Computed values

r2SCAN run on Ti2NbCN2 (#164) finished: modulus of rigidity = 202 GPa, E-modulus = 494 GPa
r2SCAN run on HoRhZn (#62) finished: shortest Rh–Zn bond length = 2.60 Å, shortest Ho–Rh bond length = 2.87 Å
HSE06 run on TiSn9O20 (#12), aluminum incorporated on the titanium sublattice (remark: further charges may be stable) finished: charge-state transition level (-1/0) referenced to the VBM = 0.64 eV, charge-state transition level (-1/0) under the CBM = 2.63 eV
r²SCAN+rVV10 run on HgMg2S3 (#156) finished: V/N = 23 Å^3/atom
r2SCAN run on ScHf3N4 (P-3m1) finished: crystal density = 11.45 g cm⁻³, E_hull (compound itself excluded from the hull) = 28 meV per atom, atomisation energy per atom = 7.27 eV/atom, density of states at the Fermi level = 0.30 per eV per atom
r2SCAN run on Sm3Sb5O12 (I-43m) finished: 11 component of the elastic stiffness tensor in Voigt notation = 136 GPa, 12 component of the elastic stiffness tensor in Voigt notation = 33.2 GPa, 44 component of the elastic stiffness tensor in Voigt notation = 40.5 GPa
r2SCAN run on Ra3Ir(CN)3 (P63/m), 193Ir Mössbauer spectrum finished: Ir Mössbauer isomer shift with respect to iridium metal = 0.64 mm/s
r2SCAN run on Mg5IrPd4 (P4/mmm) finished: density of electronic states at εF = 0.27 per eV per atom
r²SCAN+rVV10 shifted to the HSE06 gap run on TlGa3Cl8 (#12) finished: RI at 589 nm (along b) = 1.82, refractive index at 589 nm in a direction 3° from the a axis = 1.83, n (λ = 589 nm, E nearly ⊥ ab) = 1.86
r²SCAN+rVV10 with HSE06 band edges run on cubic Li2Se (111) deposited on cubic Ge (111) finished: ΔEv (Li2Se relative to Ge) = -0.702 eV, ΔEc (Li2Se relative to Ge) = 2.30 eV
r²SCAN+rVV10 run on Sc7In3S12 (#2) finished: modulus of rigidity = 30 GPa, E-modulus = 74 GPa
PBEsol run on ordered Cd0.5Hg0.25Zn0.25S (#160) finished: lowest optical-branch frequency at the BZ center (negative for an imaginary mode) = 26.41 cm-1
r²SCAN+U run on MnPO4 (#15) finished: current spin polarization along the optimal direction = 0.00 %, largest altermagnetic splitting between spin-up and spin-down bands = 0.00 eV, mean altermagnetic spin-splitting energy ⟨ΔE⟩ = 0.000 eV, stabilization energy of the best altermagnetic state over the best non-altermagnetic state = -9.7 meV per magnetic atom
HSE06 with spin–orbit coupling run on In0.5Al0.375Ga0.125As/GaSb0.5As0.5, pseudomorphic on InP(001) finished: ΔEc (GaSb0.5As0.5 relative to In0.5Al0.375Ga0.125As) = 0.116 eV, ΔEv (In0.5Al0.375Ga0.125As relative to GaSb0.5As0.5) = -0.569 eV, calculated Eg(In0.5Al0.375Ga0.125As) = 1.19 eV, calculated Eg(GaAs0.5Sb0.5) = 0.741 eV
r²SCAN+rVV10 run on Tl3Y2NpS6 (#12) finished: electric field gradient Vzz at Y = 1.86 ×10²¹ V/m², (Vxx − Vyy)/Vzz at the Y site = 0.08
r2SCAN run on Ti4GaP (#124) finished: unscreened free-carrier plasma energy ħω_p = 2.91 eV, smallest principal Drude plasma energy ħω_p = 2.26 eV, position of the lowest plasmon resonance = 18.11 eV, fraction of incident sunlight absorbed by an opaque specimen = 42 %, fraction of daylight transmitted by a 10-nm-thick film = 24 %, width of the photon-energy range with hyperbolic dispersion = 0.00 eV
r²SCAN with HSE06 band edges run on In2SnO5 (#63), antimony incorporated on the tin sublattice finished: charge-state transition level (0/+1) referenced to the VBM = 2.89 eV, charge-state transition level (0/+1) under the CBM = 0.03 eV
rSCAN run on ordered Cs0.5Rb0.5MnBr3 (#187) (remark: not the ground state; doubtful: it includes the strain energy of another functional's geometry) finished: ΔHf = -1.7 eV/atom
HSE06 run on Na2PrErSe4 (#10) (remark: 4f levels left out) finished: calculated direct band gap = 2.52 eV
r2SCAN run on Sc2MgAu2Zn2Al (#115) finished: plasma frequency ωp = 4.82 eV, √⟨v_F²⟩ = 7.56 ×10⁵ m/s, ρ0λ product = 17.2 ×10⁻¹⁶ Ω m², smallest principal plasma frequency = 4.45 eV, largest principal value of ωp = 5.00 eV, product of resistivity and electron mean free path along the most favourable axis = 16.0 ×10⁻¹⁶ Ω m²
r²SCAN+U+rVV10 run on AgCrBr4 (#10) finished: hole density-of-states effective mass = 2.7 m_e, 300 K effective density of valence-band states NV = 1.1e+20 cm^-3, VB1–VB2 splitting in the spin channel of the VBM = 0.02 eV
HSE06 with spin–orbit coupling run on BaSr2Sc2O6 (I4/mmm), electrons finished: largest ratio of power factor to scattering time at 300 K = 5.8 ×10¹⁰ W/(m K² s), largest ratio of power factor to scattering time at 600 K = 12 ×10¹⁰ W/(m K² s), largest ratio of power factor to scattering time at 900 K = 17 ×10¹⁰ W/(m K² s)
r2SCAN run on rhombohedral Al4C3, neutral aluminum vacancy defect, Wyckoff 6c, x = 0, y = 0, z = 0.29, aluminum-rich finished: ΔEf = 4.1 eV
r2SCAN run on Pd12Cu6Sb (#148) finished: electric field gradient Vzz at Cu = 0.68 ×10²¹ V/m², (Vxx − Vyy)/Vzz at the Cu site = 0.78, Cu quadrupolar coupling magnitude = 3.62 MHz, highest Cu NQR frequency = 1.98 MHz, electric field gradient Vzz at Sb = 3.09 ×10²¹ V/m², (Vxx − Vyy)/Vzz at the Sb site = 0.00